DFT results

Within r2SCAN, half-Heusler zirconium nickel stannide (ZrNiSn) (space group F-43m, cubic) is found to have an isochoric heat capacity CV at T = 50 K of 16.5 J/(mol K), an isochoric heat capacity CV at T = 100 K of 45.3 J/(mol K), an isochoric heat capacity CV at T = 200 K of 65.1 J/(mol K), an isochoric heat capacity CV at T = 298 K of 70.2 J/(mol K), an isochoric heat capacity CV at T = 600 K of 73.8 J/(mol K) and an isochoric heat capacity CV at T = 1000 K of 74.4 J/(mol K).

Within r2SCAN+rVV10, ZnBeTe2 (space group Cm) is found to have an isochoric heat capacity CV at T = 50 K of 32.8 J/(mol K), an isochoric heat capacity CV at T = 100 K of 58.8 J/(mol K), an isochoric heat capacity CV at T = 200 K of 81.6 J/(mol K), an isochoric heat capacity CV at T = 298 K of 90.0 J/(mol K), an isochoric heat capacity CV at T = 600 K of 97.2 J/(mol K) and an isochoric heat capacity CV at T = 1000 K of 98.8 J/(mol K).

Zn2AlAsO6 (space group C2/c, monoclinic) was studied in r2SCAN, where its isochoric heat capacity CV at T = 50 K equals 20 J/(mol K), its isochoric heat capacity CV at T = 100 K equals 61 J/(mol K), its isochoric heat capacity CV at T = 200 K equals 132 J/(mol K), its isochoric heat capacity CV at T = 298 K equals 177 J/(mol K), its isochoric heat capacity CV at T = 600 K equals 226 J/(mol K) and its isochoric heat capacity CV at T = 1000 K equals 240 J/(mol K).

Within r2SCAN, Y3Zn11 (space group Immm, orthorhombic) is found to have an isochoric heat capacity CV at T = 50 K of 127 J/(mol K), an isochoric heat capacity CV at T = 100 K of 253 J/(mol K), an isochoric heat capacity CV at T = 200 K of 321 J/(mol K), an isochoric heat capacity CV at T = 298 K of 336 J/(mol K), an isochoric heat capacity CV at T = 600 K of 346 J/(mol K) and an isochoric heat capacity CV at T = 1000 K of 349 J/(mol K).

LaRu2Al2B (space group P4/mmm, tetragonal) was studied in r2SCAN, where its isochoric heat capacity CV at T = 50 K equals 26.4 J/(mol K), its isochoric heat capacity CV at T = 100 K equals 66.6 J/(mol K), its isochoric heat capacity CV at T = 200 K equals 110.4 J/(mol K), its isochoric heat capacity CV at T = 298 K equals 127.8 J/(mol K), its isochoric heat capacity CV at T = 600 K equals 143.4 J/(mol K) and its isochoric heat capacity CV at T = 1000 K equals 147.6 J/(mol K).

Within r2SCAN+rVV10, CuSb6O8(SO4)2 (space group P-1) is found to have an isochoric heat capacity CV at T = 50 K of 115 J/(mol K), an isochoric heat capacity CV at T = 100 K of 233 J/(mol K), an isochoric heat capacity CV at T = 200 K of 372 J/(mol K), an isochoric heat capacity CV at T = 298 K of 458 J/(mol K), an isochoric heat capacity CV at T = 600 K of 562 J/(mol K) and an isochoric heat capacity CV at T = 1000 K of 600 J/(mol K).

Within r2SCAN, CaAu2 (space group Imma, orthorhombic) is found to have an isochoric heat capacity CV at T = 50 K of 40.8 J/(mol K), an isochoric heat capacity CV at T = 100 K of 61.8 J/(mol K), an isochoric heat capacity CV at T = 200 K of 71.1 J/(mol K), an isochoric heat capacity CV at T = 298 K of 73.2 J/(mol K), an isochoric heat capacity CV at T = 600 K of 74.4 J/(mol K) and an isochoric heat capacity CV at T = 1000 K of 74.7 J/(mol K).

Ti3W(PO4)6 (space group R3, rhombohedral) was studied in r2SCAN, where its isochoric heat capacity CV at T = 50 K equals 78 J/(mol K), its isochoric heat capacity CV at T = 100 K equals 204 J/(mol K), its isochoric heat capacity CV at T = 200 K equals 411 J/(mol K), its isochoric heat capacity CV at T = 298 K equals 541 J/(mol K), its isochoric heat capacity CV at T = 600 K equals 724 J/(mol K) and its isochoric heat capacity CV at T = 1000 K equals 799 J/(mol K).

CuAuIn2Te4 (space group I-42m, tetragonal) was studied in r2SCAN+rVV10, where its isochoric heat capacity CV at T = 50 K equals 100.8 J/(mol K), its isochoric heat capacity CV at T = 100 K equals 159.2 J/(mol K), its isochoric heat capacity CV at T = 200 K equals 187.2 J/(mol K), its isochoric heat capacity CV at T = 298 K equals 193.6 J/(mol K), its isochoric heat capacity CV at T = 600 K equals 198.4 J/(mol K) and its isochoric heat capacity CV at T = 1000 K equals 199.2 J/(mol K).

In experiments on CdS (P63mc), the heat capacity is 48.7 J/(mol K) (298 K). rock-salt cadmium monosulfide (CdS) (space group Fm-3m, cubic) was studied in r2SCAN, where its isochoric heat capacity CV at T = 50 K equals 19.4 J/(mol K), its isochoric heat capacity CV at T = 100 K equals 35.2 J/(mol K), its isochoric heat capacity CV at T = 200 K equals 45.0 J/(mol K), its isochoric heat capacity CV at T = 298 K equals 47.6 J/(mol K), its isochoric heat capacity CV at T = 600 K equals 49.2 J/(mol K) and its isochoric heat capacity CV at T = 1000 K equals 49.6 J/(mol K).

Within r2SCAN, SrHfF6 (space group P21/c, monoclinic) is found to have an isochoric heat capacity CV at T = 50 K of 48.0 J/(mol K), an isochoric heat capacity CV at T = 100 K of 95.2 J/(mol K), an isochoric heat capacity CV at T = 200 K of 148.0 J/(mol K), an isochoric heat capacity CV at T = 298 K of 170.4 J/(mol K), an isochoric heat capacity CV at T = 600 K of 191.2 J/(mol K) and an isochoric heat capacity CV at T = 1000 K of 196.8 J/(mol K).

Within r2SCAN+U, Y3Al3Cr2O12 (space group Ia-3d, cubic) is found to have an isochoric heat capacity CV at T = 50 K of 26 J/(mol K), an isochoric heat capacity CV at T = 100 K of 108 J/(mol K), an isochoric heat capacity CV at T = 200 K of 264 J/(mol K), an isochoric heat capacity CV at T = 298 K of 354 J/(mol K), an isochoric heat capacity CV at T = 600 K of 452 J/(mol K) and an isochoric heat capacity CV at T = 1000 K of 482 J/(mol K).